DFT results

K3VO8C [Cm] by DFT (r2SCAN) => stiffness matrix element C11 42.5 GPa, stiffness matrix element C12 18.4 GPa, stiffness matrix element C13 22.8 GPa, stiffness matrix element C22 58.2 GPa, stiffness matrix element C23 26.3 GPa, stiffness matrix element C33 57.5 GPa
Zn5ZrSc4 [P4/mmm] by DFT (r2SCAN) => stiffness matrix element C11 122 GPa, stiffness matrix element C12 68.4 GPa, stiffness matrix element C13 70.6 GPa, stiffness matrix element C33 125 GPa, stiffness matrix element C44 76.8 GPa, stiffness matrix element C66 74.2 GPa
InCu5Pd6 [Cmmm] by DFT (r2SCAN) => stiffness matrix element C44 94.7 GPa, stiffness matrix element C55 97.3 GPa, stiffness matrix element C66 20.2 GPa
Al4Mn3 [C2/m] by DFT (r2SCAN) => stiffness matrix element C46 -0.1 GPa
Hf2BC [Cmcm] by DFT (r2SCAN) => stiffness matrix element C11 434 GPa, stiffness matrix element C12 137 GPa, stiffness matrix element C13 97.9 GPa, stiffness matrix element C22 391 GPa, stiffness matrix element C23 104 GPa, stiffness matrix element C33 463 GPa
MgCa2AsP [Cmc21] by DFT (r2SCAN) => stiffness matrix element C44 30.9 GPa, stiffness matrix element C55 42.4 GPa, stiffness matrix element C66 38.2 GPa
SrMnZrN3 [P21/m] by DFT (r2SCAN) => stiffness matrix element C44 71.5 GPa, stiffness matrix element C55 55.8 GPa, stiffness matrix element C66 66.6 GPa, stiffness matrix element C15 4.6 GPa, stiffness matrix element C25 11.3 GPa, stiffness matrix element C35 43.6 GPa
InPt9Fe2 [P4/mmm] by DFT (r2SCAN) => stiffness matrix element C11 322 GPa, stiffness matrix element C12 192 GPa, stiffness matrix element C13 197 GPa, stiffness matrix element C33 312 GPa, stiffness matrix element C44 99.1 GPa, stiffness matrix element C66 96.9 GPa
orthorhombic perovskite sodium uranate(V) by r2SCAN+U => stiffness matrix element C44 44.2 GPa, stiffness matrix element C55 87.3 GPa, stiffness matrix element C66 46.0 GPa
V2Ru3Ir3 [Pm] by DFT (r2SCAN) => stiffness matrix element C44 152 GPa, stiffness matrix element C55 176 GPa, stiffness matrix element C66 157 GPa, stiffness matrix element C15 2.0 GPa, stiffness matrix element C25 -6.7 GPa, stiffness matrix element C35 8.6 GPa
IrTiO4 [Cmmm] by DFT (r2SCAN) => stiffness matrix element C44 120 GPa, stiffness matrix element C55 91.0 GPa, stiffness matrix element C66 33.9 GPa
C16H14CdN6S4 [P-1] by r2SCAN+rVV10 => stiffness matrix element C11 28.0 GPa, stiffness matrix element C12 13.8 GPa, stiffness matrix element C13 13.7 GPa, stiffness matrix element C22 27.7 GPa, stiffness matrix element C23 14.0 GPa, stiffness matrix element C33 18.7 GPa